Computed values

Crystal	Symmetry	Method	Result	lab value
MnSb₃(PO₄)₆	P1	r²SCAN+U	shear modulus 39.6 GPa; Young's modulus 100 GPa; Poisson ratio 0.27; density 3.71 g/cm³; hydrostatic bulk modulus 71.6 GPa; universal anisotropy index 0.69	-
Mn2NiGa2B2	P2/m	r2SCAN	shear modulus 83 GPa; Young's modulus 210 GPa	-
Au₈Sn₃	C2/m	r²SCAN+rVV10	shear modulus 13 GPa; Young's modulus 36 GPa	-
MgInGaO₄	R3m	r2SCAN	shear modulus 67 GPa; Young's modulus 177 GPa	-
C54-TiSi₂	-	r2SCAN	shear modulus 122 GPa; Young's modulus 287 GPa	shear modulus = 115 GPa, Young's modulus = 255.6 GPa (orthorhombic)
V₂Mo₂Cr	Cmcm	r2SCAN	shear modulus 91.7 GPa; Young's modulus 236 GPa; Poisson ratio 0.29; density 8.22 g/cm³; hydrostatic bulk modulus 186 GPa; universal anisotropy index 0.58	-
EuMg2	P63/mmc	r2SCAN	shear modulus 20.5 GPa; Young's modulus 49.8 GPa; Poisson ratio 0.21; density 3.81 g/cm³; hydrostatic bulk modulus 28.8 GPa; universal anisotropy index 0.07	-
WRu₄Al₃	I4/mmm	r2SCAN	shear modulus 137 GPa; Young's modulus 349 GPa; Poisson ratio 0.27; density 10.2 g/cm³; hydrostatic bulk modulus 252 GPa; universal anisotropy index 0.01	-